Simulation summary

| Compound | Space group | Method | Result |
|---|---|---|---|
| calcium carbide-I | - | DFT-PBEsol | conventional cell volume 93.55 Å³; number of formula units Z 2 |
| Mg<sub>2</sub>Ir<sub>2</sub>Li<sub>3</sub>Zn | C222, orthorhombic | PET-OMAD-S (machine-learned potential) | conventional cell volume (16 atoms) 226.6 Å³ |
| Si<sub>6</sub>CSn<sub>3</sub>Ge<sub>2</sub> | C2, monoclinic | SevenNet-0 (machine-learned potential) | conventional cell volume (Z = 2) 521.1 Å³ |
| Ba<sub>3</sub>Fe<sub>2</sub>O<sub>7</sub> | Cmcm, orthorhombic | DFT-HSE06 | conventional cell volume 661.9 Å³; number of atoms in the cell 48; volume per atom 13.79 Å³ |